| Compound | Functional | Remark | Result |
|---|---|---|---|
| amorphous ZrO₂–largely disordered HfPt interface, with 7 interfacial O atoms per nm² | r²SCAN with HSE06 band edges | a learned potential made the glass; doubtful | Schottky barrier height for holes 4.065 eV |
| amorphous Si0.7P0.3O2.15 on 4H-SiC | r²SCAN with hybrid band edges | a learned potential made the glass | valence-edge offset (barrier for holes) 2.841 eV |
| amorphous HfSiO₄–crystalline Ti₃WC₄ interface, with 4.5 interfacial O atoms per nm² | r²SCAN with HSE06 band edges | a learned potential made the glass; doubtful | Schottky barrier height for holes 4.702 eV |
| ZrC(100)/1L BiOI contact | r²SCAN+rVV10 with HSE06 band edges | this method failed a lab check: a barrier's change between two contacts, against spectra | Schottky barrier height for holes 2.501 eV |
| interface between amorphous Al₀.₈Ge₀.₂O₁.₆ and GaN | r²SCAN with hybrid band edges | a learned potential made the glass | valence-edge offset (barrier for holes) 1.279 eV |
| amorphous Al₂O₃–AgIn interface | r²SCAN with HSE06 band edges | a learned potential made the glass; doubtful | Schottky barrier height for holes 4.45 eV |
| interface between amorphous Ti₀.₉B₀.₁O₁.₉₅ and GaN | r²SCAN with hybrid band edges | a learned potential made the glass | valence-edge offset (barrier for holes) 0.983 eV |
| Ir3Tl on amorphous SiO2 | r²SCAN with HSE06 band edges | a learned potential made the glass; doubtful | Schottky barrier height for holes 4.946 eV |
| amorphous ZrO₂–Ba₃Ni interface | r²SCAN with HSE06 band edges | a learned potential made the glass; doubtful | Schottky barrier height for holes 4.386 eV |
| cubic Ca(110)/cubic CsPbF₃(110) stack | r²SCAN+rVV10 with HSE06 band edges | this method failed a lab check: a barrier's change between two metals on one substrate | Schottky barrier height for holes 2.12 eV |
| fcc Cu(111)/orthorhombic SnS(100) stack | r²SCAN+rVV10 with HSE06 band edges | this method failed a lab check: a barrier's change between two metals on one substrate | Schottky barrier height for holes 0.858 eV |
| AlRu on amorphous Al2O3 | r²SCAN with HSE06 band edges | a learned potential made the glass; doubtful | Schottky barrier height for holes 4.551 eV |
| amorphous Al₂O₃–crystalline Ag₃Ti interface | r²SCAN with HSE06 band edges | a learned potential made the glass; doubtful | Schottky barrier height for holes 4.284 eV |
| Sc3Au on amorphous HfO2 | r²SCAN with HSE06 band edges | a learned potential made the glass; doubtful | Schottky barrier height for holes 4.50 eV |
| amorphous ZrO₂–Os interface | r²SCAN with HSE06 band edges | a learned potential made the glass; doubtful | Schottky barrier height for holes 3.45 eV |
| interface between amorphous In₀.₆La₀.₄O₁.₅ and GaN | r²SCAN with hybrid band edges | a learned potential made the glass | valence-edge offset (barrier for holes) 1.02 eV |